Computed values

r2SCAN+rVV10 run on C₈H₄O₆U in C2/c, #15 finished: stiffness matrix element C46 = 2.1 GPa
r2SCAN+U run on VInO₂ in C2/m, #12 finished: stiffness matrix element C11 = 196 GPa, stiffness matrix element C12 = 66.1 GPa, stiffness matrix element C13 = 87.5 GPa, stiffness matrix element C22 = 284 GPa, stiffness matrix element C23 = 69.1 GPa, stiffness matrix element C33 = 364 GPa